DFT results

Q: What does r2SCAN+rVV10 give for Ba₇AgSb₂O₂ [I4/mmm, #139]?
A: The V/N is 34 Å³ per atom.

Q: What does r2SCAN + SOC give for Hg₃OCl₄ [P2₁3, #198]?
A: The valence-band spin-splitting energy is 7 meV, the spin-splitting parameter α of the valence band is 0.13 eV Å and the spin-splitting energy ΔE (CB) is 0.00 meV.

Q: What does r2SCAN meta-GGA give for WRu₆Al₅ [Cmmm, #65]?
A: The wavelength of the dip in R(λ) is 740 nm and the R_min at the reflectivity dip is 36 %.

Q: What does r2SCAN meta-GGA give for Ba₂YbTaO₆ [I4/m, #87]?
A: The electron density-of-states effective mass is 6.7 m₀, the effective density of states at the conduction band edge at 300 K is 4.4e+20 cm⁻³, the E(next same-spin CB) − E(lowest CB) is 2.73 eV, the exchange splitting between the conduction band minima of the two spin channels is 2.61 eV, the hole mass is 3.8 m₀ and the hole density-of-states effective mass is 3.8 m₀.

Q: What does r2SCAN+rVV10 give for LaYAsTe [R3m, #160]?
A: The CIELAB lightness L* is 58, the colour parameter a* is -4, the CIELAB b* is -6 and the CIELAB chroma C* is 7.

Task: estimate the r2SCAN meta-GGA result for C₂H₄Ba₂F₂O₆S₂ [P2₁/c, #14].
Answer: Eg (r2SCAN, no SOC) 6.70 eV

Q: What does HSE06 + SOC give for the SiGe (Ge fraction 0.25)/Si₀.₅₉₃₇₅Ge₀.₂₈₁₂₅Sn₀.₁₂₅ heterojunction, (001) orientation, at the in-plane lattice constant of Si₀.₇₅Ge₀.₂₅?
A: The Ec(Si₀.₅₉₃₇₅Ge₀.₂₈₁₂₅Sn₀.₁₂₅) - Ec(Si₀.₇₅Ge₀.₂₅) is 0.022 eV, the Ev(Si₀.₇₅Ge₀.₂₅) - Ev(Si₀.₅₉₃₇₅Ge₀.₂₈₁₂₅Sn₀.₁₂₅) is -0.447 eV, the computed band gap of Si₀.₇₅Ge₀.₂₅ is 1.020 eV and the computed band gap of Si₀.₅₉₃₇₅Ge₀.₂₈₁₂₅Sn₀.₁₂₅ is 0.594 eV.

Q: What does r2SCAN+rVV10 give for NaLiB₂N₂H₁₀ [P1̄, #2]?
A: The electron density-of-states effective mass is 2.5 m₀, the effective density of states at the conduction band edge at 300 K is 9.9e+19 cm⁻³, the energy separation to the next conduction band is 1.13 eV, the hole mass is 2.9 m₀, the hole density-of-states effective mass is 6.3 m₀ and the hole effective density of states (Nv) at 300 K is 4e+20 cm⁻³.

Q: What does r2SCAN meta-GGA give for NaLaNiCuAs₂ [P6̄m2, #187]?
A: The V/N is 20 Å³ per atom.

Task: estimate the r2SCAN+U shifted to the HSE06 gap result for Ba₂ScWO₆ [C2/m, #12].
Answer: computed absorption onset relative to the band gap 0.24 eV, absorption threshold for vertical transitions at α = 10 μm⁻¹ 3.35 eV, optical absorption coefficient for vertical transitions at a wavelength of 589 nm 4.1 per μm and ideal solar cell efficiency η (thickness L = 0.5 μm, direct absorption) 20.3 %

Q: What does r2SCAN + SOC give for Ca₂Sb₂S₅ [P2₁/c, #14]?
A: The undoped Seebeck coefficient at 900 K in the density-of-states scattering model is -303 μV/K.

Task: estimate the r2SCAN+rVV10 result for AgAu3S2 [R-3m].
Answer: CBM effective mass 0.41 m₀